formula & space group & system & method & remark & magnetic moment [μB/atom] \\
\hline
SrFe2(PO4)2 & P21/c & - & r²SCAN+U & - & 0.0 \\
TiTaMn$_2$Rh$_2$Al$_2$ & P-4m2 & - & r²SCAN & - & 0.1 \\
Sr$_2$NiIr$_2$ intermetallic & Immm & - & r²SCAN & - & 0.0 \\
BaRuCoO$_6$ (barium ruthenium cobalt oxide) & P-31m & - & HSE & - & 0.2 \\
K$_2$SrV$_4$O$_{12}$ (potassium strontium vanadium oxide) & P4/nbm & - & r²SCAN & - & 0.0 \\
Hf$_2$Te (hafnium telluride) & P6$_3$/mmc & - & r²SCAN & - & 0.0 \\
InI & Pnma & - & HSE06+D3 & - & 0.0 \\
Na2Li2NiTeO6 & C2 & - & r²SCAN+U & - & 0.0 \\
VMo$_2$Ge (vanadium molybdenum germanide) & P4$_2$/mmc & - & r²SCAN & - & 0.0 \\
CuHfF6 & C2/m & - & r²SCAN & - & 0.0 \\
Al$_2$SnF$_8$ (aluminum tin fluoride) & P2/c & - & r²SCAN & - & 0.0 \\
NaW$_2$SbO$_8$ & P-1 & - & r²SCAN+rVV10 & - & 0.0 \\
FePd$_5$Sb (iron palladium antimonide) & P4/mmm & - & GGA-PBEsol & - & 0.0 \\
Rb$_2$NpCl$_8$ (rubidium neptunium chloride) & P-1 & - & r²SCAN+rVV10 & - & 0.3 \\
Ti$_2$MoN$_4$ (titanium molybdenum nitride) & Cmmm & - & r²SCAN & - & 0.0 \\
Ba$_2$Ti$_6$O (barium titanium oxide) & P-3m1 & - & GGA-PBEsol & - & 0.0 \\
Li2CaNbF8 & I-4 & - & r²SCAN & - & 0.1 \\
Cs$_3$Li$_2$PuCl$_9$ (cesium lithium plutonium chloride) & P-3m1 & - & r²SCAN+rVV10 & - & 0.3 \\
Y$_{11}$Fe$_4$Ga$_9$ intermetallic & Cmmm & - & r²SCAN & - & 0.0 \\
VMoSe$_2$Te$_2$ & P3m1 & - & HSE & - & 0.2 \\
Lu$_3$Fe$_2$Si$_2$As & Cmcm & - & r²SCAN & - & 0.0 \\
K$_2$ZrSi$_3$O$_9$ & P6$_3$/m & - & r²SCAN & - & 0.0 \\
NiGeF$_4$ & Pmn2$_1$ & - & r²SCAN+U & - & 0.0 \\
In$_2$AlN$_3$ (indium aluminum nitride) & I-4m2 & - & r²SCAN+rVV10 & - & 0.0 \\
Co2ZnIn5 & P42/m & - & r²SCAN & - & 0.1 \\
MnPd$_6$In intermetallic & Cmmm & - & GGA-PBEsol & - & 0.6 \\
Pt$_2$Cu$_2$Mn intermetallic & R-3m & cell parameters taken from Pt$_2$Cu$_2$Al & GGA-PBEsol & - & 0.7 \\
C$_{16}$TeS$_2$ & P1 & - & r²SCAN+rVV10 & - & 0.0 \\
In$_2$Sn$_2$S$_5$ (indium tin sulfide) & C2/m & - & r²SCAN+rVV10 & - & 0.0 \\
haydeeite (Cu$_3$Mg(OH)$_6$Cl$_2$) & - & - & r²SCAN+U & the magnetic order is undecided & 0.2 \\
NiPt3 & I4/mmm & - & r²SCAN & - & 0.5 \\
Co$_2$Fe$_3$ intermetallic & C2/m & -1.2% (001) biaxial strain & GGA-PBEsol & - & 2.2 \\